Computed values

1. orthorhombic InVO4 (space group Cmcm, no. 63): PET-OMAD (∂P/∂T)_V at 300 K (MLIP) 1.13 MPa/K
2. AlSb, +3% uniaxial strain along [110], other dimensions held: PBE strain-induced change in total energy 7.417 meV atom⁻¹, uniaxial stress (+ tensile, − compressive) 2.584 GPa
3. orthorhombic Ba2PN3 (space group Cmcm, no. 63): r2SCAN mass density 5.58 g/cm^3, energy relative to competing phases 99 meV atom⁻¹, atomization energy per atom 4.65 eV/atom
4. rhombohedral Cs2LiCu3F12 (space group R-3m, no. 166): r2SCAN computed Eg 0.97 eV
5. tetragonal RbNaTe (space group P4/nmm, no. 129): DD-RSH-CAM with spin-orbit coupling computed Eg 3.53 eV
6. tetragonal Ac2ZnO4 (space group P4/nmm, no. 129): r2SCAN energy relative to competing phases 22 meV atom⁻¹
7. FeSbOF6 (space group Cc): r2SCAN+U total magnetic moment per atom 0.00 μ_B/atom
8. tetragonal ordered Hf0.25Zr0.25Ti0.5N (space group P4/mmm, no. 123): PBEsol (remark: without LO-TO splitting) maximum zone-center phonon frequency (no LO-TO splitting) 635 cm^-1